Computed values

Ag3Sb contact to AlN(10-10)
functional: r2SCAN with HSE06 band edges
remark: this method failed its lab check
n-type SBH: 2.92 eV
p-type SBH: 2.68 eV

Er3Si5 contact to AlGaSb2(001)
functional: r2SCAN with HSE06 band edges
remark: this method failed a lab check: a barrier's change between two contacts on one III–V crystal; this method failed a lab check: a barrier's change between two nitrides or other such compounds on Si or Ge; 4f levels left out
n-type SBH: 0.368 eV
p-type SBH: 0.480 eV

Au on AlP(001)
functional: r2SCAN with HSE06 band edges
remark: this method failed a lab check: a barrier's change between two contacts on one III–V crystal; this method failed a lab check: a barrier's change between two nitrides or other such compounds on Si or Ge
n-type SBH: 0.985 eV
p-type SBH: 1.27 eV

As in place of Si at the interface of MoSi2(110) on Si(001), 1.12×10¹⁴ per cm²
functional: hybrid DFT (HSE06)
remark: an idealized interface; the same calculation in r2SCAN failed its lab check
Schottky barrier height for electrons, φBn: 0.80 eV
p-type Schottky barrier height: 0.35 eV